Stillinger-Weber (force field) run on zinc-blende CdSe (F-43m) finished: longitudinal speed of sound in a polycrystal = 4.072 km/s, transverse speed of sound in a polycrystal = 2.333 km/s, elastic Debye temperature = 255.1 K [observed: CdSe (P63mc): longitudinal speed of sound 3.86 km/s (300 K), Debye temperature 181 K; CdSe (hexagonal, class 6mm, P63mc): transverse speed of sound 1540 m/s (piezoelectrically stiffened shear mode v4D)]
r²SCAN+rVV10 run on AgS₂ (No. 12), calculated at 600 K finished: lattice thermal conductivity (a) = 0.97 W/(m K), lattice thermal conductivity (b) = 2.9 W/(m K), lattice thermal conductivity (c) = 0.63 W/(m K)
r²SCAN+rVV10 run on Br₈CdCs₃Tl₃ (No. 166) finished: mean electron mass = 0.81 electron masses
r²SCAN+rVV10 run on InBrCl2 (P-1) finished: electron mass (at 11° from [11−1]) = 0.47 m_e, electron mass (at 14° from [1−11]) = 0.54 m_e, electron mass (at 12° from [111]) = 0.57 m_e
r²SCAN with HSE06 band edges run on orthorhombic perovskite bismuth indate (No. 33), Cl substitutional on O, 4a position with (x, y, z) = (0.17, 0.16, 0.23) finished: transition level above valence band (+1/0) = 3.23 eV, transition level below conduction band (+1/0) = 0.94 eV
PET-OMAD-S (machine-learned potential) run on Cl₆SnZr (No. 148) finished: energy of formation = -1.53 eV per atom
r²SCAN+rVV10 run on antimony pentafluoride (No. 15) finished: gap slope with pressure = -25.6 meV/GPa, calculated gap slope with log volume = 0.49 eV, calculated least direct gap slope with log volume = 0.57 eV, hydrostatic bulk modulus = 19.0 GPa
DFT (r2SCAN) run on Ag₂Cu₂O₃ (No. 141), neutral vacancy on the Cu sublattice, under copper-rich conditions finished: unrelaxed formation energy = 3.18 eV
r²SCAN+rVV10 run on C₄H₁₀Hg₂O₆P₂ (No. 14) finished: mean on site force constant (Hg) = 150 N/m, mean on site force constant (H) = 214 N/m, mean on site force constant (C) = 767 N/m, mean on site force constant (P) = 941 N/m, mean on site force constant (O) = 363 N/m
DFT (r2SCAN) run on In₇Pt₃ (No. 229) finished: bulk modulus = 103 GPa
r²SCAN with HSE06 band edges run on magnesium heptaboride (No. 74), vacancy on the B sublattice, Wyckoff site 8h, x = 0, y = 0.08, z = 0.18, growth conditions giving the lowest defect formation energy finished: formation energy with Fermi level in mid gap = 3.40 eV
MACE-MPA-0 (machine-learned potential) run on C₅Ge₂Si₅Sn₂ (No. 160) (remark: without LO-TO splitting) finished: top optical phonon = 740 cm⁻¹
r²SCAN+rVV10 run on AlIn₂Se₆Y (No. 15) finished: mean Bader basin volume (Y) = 15.8 Å³, mean Bader basin volume (In) = 19.4 Å³, mean Bader basin volume (Al) = 6.7 Å³, mean Bader basin volume (Se) = 36.3 Å³
r²SCAN with HSE06 band edges run on largely disordered Mg₃Mo gate electrode on amorphous HfO₂, with 4.5 interfacial O atoms per nm² (remark: a learned potential made the glass; doubtful) finished: hole barrier = 4.474 eV
DFT (r2SCAN) run on CuS₃SrY (No. 11), calculated at 300 K finished: lattice thermal conductivity = 2.3 W/(m K), isotopically pure lattice thermal conductivity = 2.3 W/(m K), lattice thermal conductivity in 100 nm grains = 1.7 W/(m K), lattice thermal diffusivity = 1.4 mm²/s, isochoric heat capacity = 1.70 MJ/(m³ K), heat capacity weighted anharmonic linewidth percent of frequency = 3.7
DFT (r2SCAN) run on Cl₅O₆Si₂Y₃ (No. 12) finished: elastic constant (C11) = 140 GPa, elastic constant (C12) = 25.4 GPa, elastic constant (C13) = 53.0 GPa, elastic constant (C22) = 107 GPa, elastic constant (C23) = 12.0 GPa, elastic constant (C33) = 121 GPa
hybrid DFT (HSE06) run on Cu2ZnSiS4 (Pc) finished: calculated least direct gap = 3.06 eV [observed: Cu2ZnSiS4 (wurtz-stannite, Pmn21): smallest direct gap 3.48 eV (single crystal, E parallel to c, extrapolated to 0 K, piezoreflectance)]
hybrid DFT (HSE06) run on strontium hydroxide iodide (No. 12) finished: calculated least direct gap = 5.02 eV, calculated band gap with spin-orbit coupling = 4.74 eV, calculated least direct gap with spin-orbit coupling = 4.78 eV
DFT (r2SCAN) run on InNb₂Ni₂ (No. 136) finished: states at the Fermi level = 0.58 per eV per atom
r²SCAN+rVV10 shifted to the HSE06 gap run on iridium pentafluoride (No. 15) finished: refractive index at 589 nm (at 39° from a) = 1.80, refractive index at 589 nm (along b) = 1.92, refractive index at 589 nm (at 17° from c) = 2.27
r²SCAN+rVV10 run on SbTe₄Y₅ (No. 139) finished: unscreened plasma energy of free electrons = 3.82 eV, least unscreened plasma energy over polarisations = 1.99 eV, lowest plasmon = 15.79 eV, sunlight absorbed by an opaque piece = 55 %, daylight through a 10 nm film = 65 %, width of hyperbolic range = 0.29 eV
DFT (r2SCAN) run on AlB₂Fe₆(110) surface (No. 71) finished: surface energy = 2.30 J/m²
r²SCAN+rVV10 run on Br₇InMg₂Rb₂ (No. 139) finished: calculated band gap = 4.03 eV
DFT-PBE run on Sr3Cu2Sc2O5S2 (I4/mmm) finished: calculated band gap = 1.66 eV [observed: band gap 3.14 eV (undoped)]